Calculated properties

| crystal | space group | method | unsigned on-site spin magnetic moment (Ni, w/ SOC) [μB] | total spin magnetization with SOC [μB per formula unit] |
|---|---|---|---|---|
| NiIr2O6 | P42/mnm | r²SCAN+U | 1.61 | 1.89 |